formula  symmetry  functional  result
Sr2Cu2Si  C2/c  DFT (r2SCAN)  conventional cell volume (Z = 4) 455.2 Å³
Ba2PbSnO6  Fm-3m  DFT (PBE)  volume of the unit cell (Z = 4) 624.0 Å³
Hf<sub>2</sub>BTe MAX phase  -  DFT (r2SCAN)  cell volume V (8 atoms) 149.2 Å³
MnCoPdNi  Pmm2  DFT (LDA)  unit cell volume (4 atoms) 46.18 Å³
ScPtBi  F-43m, no. 216  PET-OMat-S (machine-learned potential)  conventional cell volume 278.5 Å³; number of formula units Z 4
Al<sub>4</sub>SbAs<sub>3</sub>  P-43m, no. 215  GFN1-xTB (tight binding)  unit-cell volume 180.9 Å³; number of atoms in the cell 8; volume per atom 22.61 Å³
nickel nitride  P6<sub>3</sub>22, no. 182  PET-OMat-S (machine-learned potential)  volume of the unit cell (8 atoms) 78.73 Å³
CaYMgAl  P4mm, no. 99  DFT (r2SCAN)  unit-cell volume (Z = 1) 107.0 Å³